formula; space group; theory; result
C15 LuNi2; -; r2SCAN meta-GGA; volume of the unit cell (Z = 8) 343.4 Å³
CdZnW2O8; P2; DFT-LDA; "unit cell volume 135.8 Å³; number of formula units Z 1"
WRu; Amm2, #38; r2SCAN meta-GGA; volume of the conventional unit cell (12 atoms) 178.4 Å³
Cu6AuSi; P-6m2, #187; r2SCAN meta-GGA; volume of the conventional unit cell (8 atoms) 99.20 Å³
CuZnGa2; Cmcm, #63; DFT (PBEsol); "conventional cell volume 242.1 Å³; number of atoms in the cell 16"
LiLuTe2; P-3m1, #164; AM05; unit-cell volume (4 atoms) 107.4 Å³
Al2O3; P2_1/c, #14; rigid-ion Morse (force field); volume of the conventional unit cell (20 atoms) 182.8 Å³
Zr2TiSiO8; Cmmm; DFT (PBE); unit cell volume (Z = 2) 268.2 Å³
Sr2ZrSnO6; P4/mcc, #124; DFT (PBE); "unit cell volume 279.7 Å³; number of atoms in the cell 20"
SrCu9Si4; I4/mcm, #140; r2SCAN meta-GGA; "unit cell volume 754.3 Å³; number of atoms in the cell 56"
Na3LiC2O6; Cm, #8; DFT (PBEsol); "cell volume V 275.6 Å³; number of formula units Z 2"
ScFeCo4Ga2; I4_1/amd, #141; DFT (PBEsol); "cell volume V 381.8 Å³; number of formula units Z 4"
Mg2Cd3Se5; I-4m2; DFT-LDA; "unit cell volume 526.7 Å³; number of formula units Z 2; volume per atom 26.34 Å³"
In3PAsSb; Imm2, #44; TPSS; "conventional cell volume 364.0 Å³; number of atoms in the cell 12"
Ra2SrCa; P4/mmm, #123; DFT (PBEsol); "volume of the conventional unit cell 223.5 Å³; number of atoms in the cell 4"
Hg4S3Se; P-4m2, #115; DFT (PBEsol); cell volume (8 atoms) 210.8 Å³